hexagonal rhodium antimonide (RhSb) (P6_3/mmc) was studied in BEEF-vdW, where its cell volume V (Z = 2) equals 79.37 Å³.